Computed values

DFT-r2SCAN predicts that tetragonal AsHoO4 in I4_1/amd has a Froehlich coupling parameter of the electron polaron of 1.97, an electron polaron binding energy E_p of 124 meV, a m*_pol (electron) of 0.66 m0, a Frohlich coupling strength for holes of 5.75 and a ⟨ħω_LO⟩ of 61 meV. r2SCAN+rVV10 and r2SCAN predicts that tetragonal ordered Mg0.25Cd0.75Te in I-42m has a Froehlich coupling parameter of the electron polaron of 0.396, an electron polaron binding energy E_p of 8.8 meV, a m*_pol (electron) of 0.13 m0, a Frohlich coupling strength for holes of 0.903, an E_b (hole polaron) of 20 meV and a polaron mass for holes of 0.82 m0. DFT-r2SCAN predicts that triclinic Li2O4Rb2Si in P-1 has a Froehlich coupling parameter of the electron polaron of 3.50, an electron polaron binding energy E_p of 150 meV, a m*_pol (electron) of 1.0 m0, a Frohlich coupling strength for holes of 12.3 and a ⟨ħω_LO⟩ of 41 meV. DFT-r2SCAN predicts that Li4Zn(NH2)6 in C2221 has a Froehlich coupling parameter of the electron polaron of 1.74, an electron polaron binding energy E_p of 122 meV, a m*_pol (electron) of 0.71 m0, a Frohlich coupling strength for holes of 3.90, an E_b (hole polaron) of 279 meV and a ⟨ħω_LO⟩ of 69 meV. r2SCAN+rVV10 and r2SCAN predicts that olivine-type Ca2Se4Si has a Froehlich coupling parameter of the electron polaron of 1.80, an electron polaron binding energy E_p of 59 meV and a m*_pol (electron) of 1.4 m0. DFT-r2SCAN predicts that rhombohedral B6CdO18Pb8 in R-3 has a Froehlich coupling parameter of the electron polaron of 6.61, a Frohlich coupling strength for holes of 9.46 and a ⟨ħω_LO⟩ of 37 meV. DFT-r2SCAN predicts that tetragonal ordered Sr0.75Ca0.25F2 in I4/mmm has a Froehlich coupling parameter of the electron polaron of 3.86, an electron polaron binding energy E_p of 205 meV, a m*_pol (electron) of 1.3 m0 and a ⟨ħω_LO⟩ of 50 meV. DFT-r2SCAN gives monoclinic GaO3Y in C2/c a Froehlich coupling parameter of the electron polaron of 1.92, an electron polaron binding energy E_p of 128 meV, a m*_pol (electron) of 0.62 m0, a Frohlich coupling strength for holes of 4.83, an E_b (hole polaron) of 335 meV and a ⟨ħω_LO⟩ of 65 meV. DFT-r2SCAN gives PbPdSi(P2O7)2 in P21/m a Froehlich coupling parameter of the electron polaron of 17.5 and a ⟨ħω_LO⟩ of 47 meV. DFT-r2SCAN predicts that monoclinic B2Na3NdO6 in P2_1/c has a Froehlich coupling parameter of the electron polaron of 3.37, an electron polaron binding energy E_p of 176 meV, a m*_pol (electron) of 1.1 m0 and a ⟨ħω_LO⟩ of 50 meV. DFT-r2SCAN gives NdZnSbO in P4/nmm a Froehlich coupling parameter of the electron polaron of 0.603, an electron polaron binding energy E_p of 19 meV, a m*_pol (electron) of 0.21 m0 and a ⟨ħω_LO⟩ of 31 meV. DFT-r2SCAN predicts that SrAs2O6 in P63/mcm has a Froehlich coupling parameter of the electron polaron of 2.04, an electron polaron binding energy E_p of 138 meV, a m*_pol (electron) of 0.72 m0 and a ⟨ħω_LO⟩ of 66 meV. DFT-r2SCAN predicts that trigonal Mg3Nb6O11 in P-3m1 has a Froehlich coupling parameter of the electron polaron of 1.10, an electron polaron binding energy E_p of 84 meV, a m*_pol (electron) of 1.5 m0, a Frohlich coupling strength for holes of 1.38, an E_b (hole polaron) of 106 meV and a polaron mass for holes of 2.5 m0. DFT-r2SCAN gives Li6MoN4 in P42/nmc a Froehlich coupling parameter of the electron polaron of 2.00, an electron polaron binding energy E_p of 174 meV, a m*_pol (electron) of 2.9 m0, a Frohlich coupling strength for holes of 1.96, an E_b (hole polaron) of 169 meV and a polaron mass for holes of 2.7 m0. DFT-r2SCAN gives orthorhombic BCaO4Y in Pnma a Froehlich coupling parameter of the electron polaron of 2.53, an electron polaron binding energy E_p of 174 meV, a m*_pol (electron) of 1.0 m0, a Frohlich coupling strength for holes of 5.43, an E_b (hole polaron) of 387 meV and a ⟨ħω_LO⟩ of 66 meV. DFT-r2SCAN predicts that melilite-type Be2GeO7Y2 has a Froehlich coupling parameter of the electron polaron of 2.13, an electron polaron binding energy E_p of 152 meV, a m*_pol (electron) of 0.82 m0 and a ⟨ħω_LO⟩ of 69 meV.